Calculated properties

Ca2La2In2N in I41/amd was studied in DFT-r2SCAN, where its distance to the convex hull equals 46 meV per atom, its cohesive energy per atom equals 3.93 eV/atom, its density of states at the Fermi energy equals 0.42 per eV per atom, its bare linear specific-heat coefficient γ_b equals 6.86 mJ/(mol K²) and its density equals 5.43 g/cc.